Calculated properties

PBEsol+DMFT gives a neutral Fe vacancy in Ca3FeN3 (P63/m) (28-atom cell) a largest paramagnetic-state d-shell local moment at long times of 2.250 μ_B and a maximum instantaneous local moment of a d shell of 2.614 μ_B.
PBEsol+DMFT gives a (100) slab of orthorhombic TaFeSi (Pnma, orthorhombic) (12.2 Å thin film) (remark: doubtful: the result may owe much to the strain of another method's geometry) a largest paramagnetic-state d-shell local moment at long times of 1.489 μ_B, a maximum instantaneous local moment of a d shell of 2.173 μ_B and a ratio of the quasiparticle effective mass to the band mass of 1.982.
PBEsol+DMFT gives monoclinic HfTiSeTe3 (Pm, monoclinic) a largest paramagnetic-state d-shell local moment at long times of 0.109 μ_B, a maximum instantaneous local moment of a d shell of 1.506 μ_B and a ratio of the quasiparticle effective mass to the band mass of 1.116.
PBEsol+DMFT gives cubic AlRuPdIn (F-43m, cubic) a largest paramagnetic-state d-shell local moment at long times of 0.111 μ_B, a maximum instantaneous local moment of a d shell of 1.415 μ_B and a ratio of the quasiparticle effective mass to the band mass of 1.151.
PBEsol+DMFT predicts that Co6PtGe4 (P3m1) (-3% biaxial strain in the (0001) plane) has a largest paramagnetic-state d-shell local moment at long times of 0.729 μ_B, a maximum instantaneous local moment of a d shell of 1.577 μ_B and a ratio of the quasiparticle effective mass to the band mass of 1.682.
PBEsol+DMFT predicts that monoclinic CoIrAl2Cu2 (C2/m, monoclinic) (remark: doubtful: the cells may differ in a second way, such as a distortion that only some of them made, so their differences needn't come from the stated change) has a largest paramagnetic-state d-shell local moment at long times of 0.313 μ_B, a maximum instantaneous local moment of a d shell of 1.392 μ_B and a ratio of the quasiparticle effective mass to the band mass of 1.357.
PBEsol+DMFT predicts that orthorhombic Mn3Co3Al5Ge (Cmm2, orthorhombic) has a largest paramagnetic-state d-shell local moment at long times of 2.512 μ_B and a maximum instantaneous local moment of a d shell of 2.934 μ_B.
PBEsol+DMFT gives rhombohedral Al3NiS6 (R-3, rhombohedral) (constrained to the V3NiS6 lattice) a largest paramagnetic-state d-shell local moment at long times of 0.581 μ_B, a maximum instantaneous local moment of a d shell of 1.198 μ_B and a ratio of the quasiparticle effective mass to the band mass of 1.653.
PBEsol+DMFT gives cubic Fe3SnC (Pm-3m, cubic) a largest paramagnetic-state d-shell local moment at long times of 0.623 μ_B and a maximum instantaneous local moment of a d shell of 1.817 μ_B.
PBEsol+DMFT predicts that cubic NiRhPdGa (F-43m, cubic) (-1% (001) biaxial strain) has a largest paramagnetic-state d-shell local moment at long times of 0.713 μ_B and a maximum instantaneous local moment of a d shell of 1.164 μ_B.
PBEsol+DMFT predicts that a (10-10) slab of Ca3MnGa3Ge2 (≈12-Å-thick layer with the outermost Ca substituted by Mg, indices in the ordered crystal's lattice basis) has a largest paramagnetic-state d-shell local moment at long times of 3.162 μ_B and a maximum instantaneous local moment of a d shell of 3.357 μ_B.
PBEsol+DMFT predicts that tetragonal Ti2CoAl3 (P4/mmm, tetragonal) has a largest paramagnetic-state d-shell local moment at long times of 0.305 μ_B, a maximum instantaneous local moment of a d shell of 1.666 μ_B and a ratio of the quasiparticle effective mass to the band mass of 1.397.
PBEsol+DMFT gives beta-manganese pyrovanadate (C2/m, monoclinic) ((001) in-plane biaxial strain of -2.4%, no out-of-plane cell relaxation) a largest paramagnetic-state d-shell local moment at long times of 4.787 μ_B and a maximum instantaneous local moment of a d shell of 4.810 μ_B.
PBEsol+DMFT predicts that HfNi4Zn (F-43m) has a largest paramagnetic-state d-shell local moment at long times of 0.069 μ_B, a maximum instantaneous local moment of a d shell of 1.004 μ_B and a ratio of the quasiparticle effective mass to the band mass of 1.374.
PBEsol+DMFT gives ZrRu2Si (Fm-3m) (-3% uniaxial strain along [001]) a largest paramagnetic-state d-shell local moment at long times of 0.000 μ_B and a maximum instantaneous local moment of a d shell of 1.433 μ_B.
PBEsol+DMFT predicts that cubic MgRh2In (Fm-3m, cubic) has a largest paramagnetic-state d-shell local moment at long times of 0.051 μ_B, a maximum instantaneous local moment of a d shell of 1.087 μ_B and a ratio of the quasiparticle effective mass to the band mass of 1.138.
PBEsol+DMFT predicts that trigonal WTiS2Se2 (P3m1, trigonal) has a largest paramagnetic-state d-shell local moment at long times of 0.062 μ_B, a maximum instantaneous local moment of a d shell of 1.484 μ_B and a ratio of the quasiparticle effective mass to the band mass of 1.079.
PBEsol+DMFT gives TiCo (P4/mmm) (on the lattice of TiIr) a largest paramagnetic-state d-shell local moment at long times of 0.396 μ_B, a maximum instantaneous local moment of a d shell of 1.638 μ_B and a ratio of the quasiparticle effective mass to the band mass of 1.532.
PBEsol+DMFT gives trigonal NbMoCo10 (P312, trigonal) (under 1.5 GPa) a largest paramagnetic-state d-shell local moment at long times of 0.475 μ_B, a maximum instantaneous local moment of a d shell of 1.774 μ_B and a ratio of the quasiparticle effective mass to the band mass of 1.703.
PBEsol+DMFT gives CoNi4Cu3 (P2/m) (+2% biaxial strain in the (001) plane) a largest paramagnetic-state d-shell local moment at long times of 1.235 μ_B, a maximum instantaneous local moment of a d shell of 1.706 μ_B and a ratio of the quasiparticle effective mass to the band mass of 2.628.
PBEsol+DMFT predicts that L21 Rh2NiSn has a largest paramagnetic-state d-shell local moment at long times of 0.744 μ_B and a maximum instantaneous local moment of a d shell of 1.153 μ_B.
PBEsol+DMFT gives tetragonal Ta2Co (I4/mcm, tetragonal) a largest paramagnetic-state d-shell local moment at long times of 0.088 μ_B and a maximum instantaneous local moment of a d shell of 1.434 μ_B.
PBEsol+DMFT gives ilmenite nickel(II) titanate a largest paramagnetic-state d-shell local moment at long times of 1.834 μ_B and a maximum instantaneous local moment of a d shell of 1.882 μ_B.
PBEsol+DMFT gives Co2Pd2Ni3 (Cm) a largest paramagnetic-state d-shell local moment at long times of 1.625 μ_B and a maximum instantaneous local moment of a d shell of 1.882 μ_B.